Formula & Space group & Method & Result \\
\hline
PbCdSn2Te4 & I4/mmm & r2SCANh & unit cell volume (16 atoms) 505.0 Å³ \\
C$_{17}$H$_{20}$O$_3$ & P$\bar{1}$, no. 2 & r2SCAN+rVV10 & unit cell volume 669.6 Å³; number of formula units Z 2 \\
CaCdPb & P$\bar{6}$2m, no. 189 & PBEsol & unit cell volume 243.0 Å³; number of atoms in the cell 9 \\
tungsten mononitride & P6$_3$/mmc, no. 194 & r²SCAN & unit cell volume 80.86 Å³; number of atoms in the cell 8; volume per atom 10.11 Å³ \\
C15 lanthanum dialuminide & - & LDA & unit cell volume (24 atoms) 510.7 Å³; volume per atom 21.28 Å³ \\
In$_2$Sc$_3$Ga$_2$P$_7$ & I4mm, no. 107 & PBEsol & unit cell volume (Z = 2) 520.6 Å³ \\
Co3Ni & P63/mmc & MEAM (force field) & unit cell volume 88.29 Å³; number of formula units Z 2 \\
niobium(IV) oxide & P6$_3$/mmc, no. 194 & r²SCAN & unit cell volume (Z = 2) 76.32 Å³ \\
TiRhCu$_4$ & F$\bar{4}$3m, no. 216 & SCAN & unit cell volume 298.1 Å³; number of formula units Z 4 \\
Pd$_2$CuSn & Fmmm, no. 69 & r²SCAN & unit cell volume 245.3 Å³; number of atoms in the cell 16 \\
RhIrAs & F$\bar{4}$3m, no. 216 & r2SCANh & unit cell volume (Z = 4) 183.8 Å³; volume per atom 15.32 Å³ \\
Ag$_2$CuO$_4$ & P4/m, no. 83 & r²SCAN & unit cell volume (7 atoms) 102.4 Å³ \\
Li3TaO4 & C2/m & HSE06 & unit cell volume (Z = 2) 149.8 Å³; volume per atom 9.364 Å³ \\
InGaAlVAs$_4$ & Pm, no. 6 & r2SCAN+D3(BJ) & unit cell volume (8 atoms) 191.9 Å³ \\
K$_2$AgAuH$_6$ & I4/mmm, no. 139 & HSE06 & unit cell volume 302.8 Å³; number of formula units Z 2 \\
Ni$_2$NCl & P3m1, no. 156 & RPBE & unit cell volume 56.20 Å³; number of atoms in the cell 4; volume per atom 14.05 Å³ \\
gold & - & r²SCAN & unit cell volume (4 atoms) 70.25 Å³ \\
In$_2$AsSb & P3m1, no. 156 & MS2 & unit cell volume 125.1 Å³; number of formula units Z 1; volume per atom 31.26 Å³ \\
CaMgPb$_2$P$_4$ & C2, no. 5 & PBEsol & unit cell volume 452.1 Å³; number of atoms in the cell 16 \\
monoclinic sodium cobalt orthosilicate & - & PBE & unit cell volume 207.8 Å³; number of atoms in the cell 16 \\
EuCa$_9$Zn$_5$As$_{10}$ & Cm, no. 8 & PBE+U & unit cell volume (Z = 2) 1200 Å³; volume per atom 23.99 Å³ \\
Mn2Se3 & R-3 & PBEsol & unit cell volume (hexagonal axes, 30 atoms) 528.2 Å³; volume per atom 17.61 Å³ \\
Sn3S3Se2Te & R3 & rVV10 & unit cell volume (hexagonal axes) 711.9 Å³; number of atoms in the cell 27 \\
RuPd$_5$GeSi$_2$ & Amm2, no. 38 & HSE06 & unit cell volume (18 atoms) 258.4 Å³ \\
Mo$_6$Ni$_7$ & R$\bar{3}$m, no. 166 & r2SCAN+rVV10 & unit cell volume (hexagonal axes) 488.1 Å³; number of atoms in the cell 39 \\
PdNi2 & Immm & PET-OMat-S (machine-learned potential) & unit cell volume 74.44 Å³; number of formula units Z 2 \\
AlBAs2 & P-6m2 & LDA & unit cell volume (4 atoms) 84.12 Å³ \\
CaCuAlN$_2$ & P2/m, no. 10 & r2SCANh & unit cell volume 116.6 Å³; number of atoms in the cell 10 \\
Cd$_2$P$_3$I & C2/c, no. 15 & PBEsol & unit cell volume 560.5 Å³; number of formula units Z 4; volume per atom 23.35 Å³ \\
Mo3RuCN & C2 & PBEsol & unit cell volume (Z = 2) 140.9 Å³; volume per atom 11.74 Å³ \\
antimony(III) iodide & P$\bar{3}$1m, no. 162 & rev-vdW-DF2 & unit cell volume (Z = 2) 338.3 Å³ \\
LiScIn$_2$Cl$_6$ & Fm$\bar{3}$m, no. 225 & r2SCAN+rVV10 & unit cell volume (40 atoms) 977.6 Å³ \\